Compound & Space group & Functional & Result \\
\hline
Hf2ZrN2 & R-3m & r2SCAN & average Bader volume per Hf atom 17.2 Å³; average Bader volume per Zr atom 11.4 Å³; average Bader volume per N atom 12.3 Å³ \\
MoFe5Pt6 & Immm & r2SCAN & average Bader volume per Mo atom 12.7 Å³; average Bader volume per Fe atom 10.3 Å³; average Bader volume per Pt atom 17.6 Å³ \\